{"formula": "K₃Ce₂HfSe₆", "sg": "C2/m", "xc": "r²SCAN+rVV10", "energy above hull (E_hull) [meV/atom]": 43, "atomisation energy per atom [eV atom⁻¹]": 4.68, "DOS at the Fermi level [per eV per atom]": 0.49, "bare Sommerfeld coefficient [mJ/(mol K²)]": 13.8, "D_calc [g/cm3]": 5.02, "formation enthalpy with spin-orbit coupling [eV atom⁻¹]": -1.813}